Q: What does r2SCAN+rVV10 give for BaPb₆Ti₇O₂₁ (P4mm, no. 99)?
A: The density is 7.75 g/cm³, the energy above competing phases is 6 meV/atom and the cohesive energy is 6.01 eV/atom.

Task: estimate the r2SCAN+rVV10 result for Cs₃Sn₃Bi (R3c, no. 161).
Answer: density 4.83 g/cm³, energy above competing phases 32 meV/atom and cohesive energy 2.59 eV/atom

Task: estimate the r2SCAN+U result for hexagonal Cs₂NaFeF₆.
Answer: density 4.43 g/cm³ and energy above competing phases -36 meV/atom

Task: estimate the DFT (r2SCAN) result for BeCrMoO₇ (P1, no. 1).
Answer: density 2.75 g/cm³, energy above competing phases 31 meV/atom and cohesive energy 5.35 eV/atom

Task: estimate the DFT (r2SCAN) result for brannerite-type manganese metavanadate.
Answer: density 4.18 g/cm³, energy above competing phases -15 meV/atom and cohesive energy 5.75 eV/atom

Task: estimate the DFT (r2SCAN) result for Sr3Ca5Ni (P3m1).
Answer: density 2.24 g/cm³, cohesive energy 2.27 eV/atom and states at Fermi level 0.88 per eV per atom

Q: What does DFT (r2SCAN) give for KLuO₂ (R3̄m, no. 166)?
A: The density is 6.67 g/cm³, the energy above competing phases is -169 meV/atom and the cohesive energy is 5.70 eV/atom.

Task: estimate the DFT (r2SCAN) result for RbAc₂CuTeSe₃ (Cmcm, no. 63).
Answer: density 6.03 g/cm³, energy above competing phases 33 meV/atom and cohesive energy 4.44 eV/atom

Q: What does r2SCAN+rVV10 give for CsKBr₂ (Fm3̄m, no. 225)?
A: The density is 3.92 g/cm³ and the cohesive energy is 3.14 eV/atom.

Q: What does DFT (r2SCAN) give for ZnAl2As4 (Pna21)?
A: The density is 4.29 g/cm³, the energy above competing phases is 52 meV/atom and the cohesive energy is 3.28 eV/atom.

Task: estimate the DFT (r2SCAN) result for half-Heusler LiInSn.
Answer: density 5.28 g/cm³, energy above competing phases 36 meV/atom, cohesive energy 2.68 eV/atom and states at Fermi level 0.04 per eV per atom

Task: estimate the DFT (r2SCAN) result for CsNbO₃ (cesium niobate) (C2/m, no. 12).
Answer: density 5.11 g/cm³, energy above competing phases 29 meV/atom and cohesive energy 5.83 eV/atom

Q: What does DFT (r2SCAN) give for V3SbH4 (P4/mmm)?
A: The density is 5.84 g/cm³, the energy above competing phases is 106 meV/atom, the cohesive energy is 3.41 eV/atom and the states at Fermi level is 0.39 per eV per atom.

Task: estimate the DFT (r2SCAN) result for Ca3PBr3 (Pm-3m).
Answer: density 3.22 g/cm³

Q: What does DFT (r2SCAN) give for Na₄Hg₃F₁₃ (P1̄, no. 2)?
A: The density is 5.29 g/cm³, the energy above competing phases is 29 meV/atom and the cohesive energy is 2.81 eV/atom.

Q: What does DFT (r2SCAN) give for VCrH4 (P4/mmm)?
A: The density is 4.60 g/cm³, the energy above competing phases is -18 meV/atom, the cohesive energy is 3.08 eV/atom and the states at Fermi level is 0.23 per eV per atom.

Q: What does DFT (r2SCAN) give for Cs₃Er₂Sb₃ (Cmcm, no. 63)?
A: The density is 5.16 g/cm³ and the energy above competing phases is 108 meV/atom.

Q: What does r2SCAN+rVV10 give for CdI2-type nickel dioxide?
A: The density is 5.22 g/cm³ and the cohesive energy is 4.46 eV/atom.

Task: estimate the DFT (r2SCAN) result for Ta₂CrB₂ (P4/mbm, no. 127).
Answer: density 12.82 g/cm³, energy above competing phases -21 meV/atom, cohesive energy 7.08 eV/atom and states at Fermi level 0.27 per eV per atom

Task: estimate the DFT (r2SCAN) result for ScNiAs (P-62m).
Answer: density 6.51 g/cm³, energy above competing phases 39 meV/atom, cohesive energy 4.90 eV/atom and states at Fermi level 0.27 per eV per atom

Task: estimate the r2SCAN+rVV10 result for Ti3As2S6 (R-3m).
Answer: density 3.65 g/cm³, energy above competing phases 6 meV/atom, cohesive energy 4.81 eV/atom and states at Fermi level 0.14 per eV per atom

Q: What does DFT (r2SCAN) give for PtZnSn (F4̄3m, no. 216)?
A: The density is 10.75 g/cm³, the energy above competing phases is 8 meV/atom, the cohesive energy is 3.96 eV/atom and the states at Fermi level is 0.36 per eV per atom.

Q: What does DFT (r2SCAN) give for Zr₄BSe₃ (P3̄m1, no. 164)?
A: The density is 6.72 g/cm³, the cohesive energy is 5.84 eV/atom and the states at Fermi level is 0.55 per eV per atom.

Task: estimate the DFT (r2SCAN) result for MnBe2 (P63/mmc) (no spin).
Answer: density 4.91 g/cm³, cohesive energy 3.71 eV/atom and states at Fermi level 0.64 per eV per atom
Experiment gives MnBe2 (P63/mmc) a density of 4.494 g/cm³ (X-ray density).